DFT results

MgNaCsI4 in P21/m, no. 11 by r2SCAN+rVV10 => EFG Vzz (Cs) -3.35 ×10²¹ V/m², asymmetry parameter of the electric field gradient at Cs 0.20, Cs quadrupolar coupling constant CQ (absolute value) 0.278 MHz, highest NQR transition frequency for Cs 0.059 MHz, EFG Vzz (Na) -0.62 ×10²¹ V/m², asymmetry parameter of the electric field gradient at Na 0.46